Simulation summary

compound & symmetry & method & result \\
\hline
Ac2Cu3 & Cmcm & r2SCAN & volume of the unit cell (Z = 4) 497.8 Å³ \\
KHC$_{5}$O$_{4}$S$_{2}$ & No. 14 & r2SCAN+rVV10 & volume of the unit cell 762.8 Å³; number of atoms in the cell 52 \\
KH$_{4}$WNS$_{4}$ & No. 82 & rVV10 & volume of the unit cell 430.1 Å³; number of formula units Z 2 \\
NaN$_{2}$H$_{5}$ & No. 9 & r2SCAN & volume of the unit cell 309.4 Å³; number of formula units Z 4; volume per atom 9.670 Å³ \\